Simulation summary

According to r2SCAN+rVV10, C8H18Cl4Si2 [P-1] has a theoretical smallest valence-to-conduction band separation at the same k-point of 4.78 eV. According to r²SCAN, orthorhombic MgO₅SnSr₂ [Cmc2₁] has an energy above hull (E_hull) of 108 meV per atom, an energy of cohesion of 5.14 eV per atom, a theoretical density of 5.33 g cm⁻³ and a SOC-corrected formation energy of -2.605 eV per atom. At the r²SCAN level, orthorhombic C₂Fe₂La [Fddd] shows a real part of the dielectric constant at a wavelength of 633 nm of 2.6 and an imaginary part of the dielectric function at 633 nm of 19. According to r2SCAN+rVV10, rhombohedral MnRb₃S₈Sc₃ [R3̄m] has a CBM effective mass of 1.20 m_e. According to r²SCAN, monoclinic BaCaCuO₃ [C2/m] has an energy above hull (E_hull) of 39 meV per atom, an energy of cohesion of 5.03 eV per atom and a theoretical density of 5.48 g cm⁻³. At the r²SCAN level, tetragonal Au₈Cu₄Y [I4/mmm] shows an yttrium electric field gradient (V_zz) of 1.36 ×10²¹ V/m², a η_Q(Y) of 0.00, a copper electric field gradient (V_zz) of 2.39 ×10²¹ V/m², a η_Q(Cu) of 0.69, a Cu quadrupolar coupling magnitude of 12.7 MHz and a highest pure quadrupole resonance frequency of copper of 6.84 MHz. According to r2SCAN with HSE06 band edges, Li on Cd's site in Cu2CdSiSe4 [Pmn21] has a (0/−) defect level above the top of the valence band of 0.07 eV and a (0/−) defect level below the bottom of the conduction band of 1.50 eV. At the r2SCAN+rVV10 level, glassy Zr₁₈.₇Hf₁₀.₈Nb₃.₃O₆₇.₂ (remark: a learned potential made the glass; this method failed its lab check; its conductivities tend to be low) shows a harmonic (Allen-Feldman) thermal conductivity at 600 K of 1.07 W/mK.